First-principles data

Bi2OTeS (space group P4/nmm, tetragonal); HSE06; calculated smallest direct band-gap energy E_g,dir 0.58 eV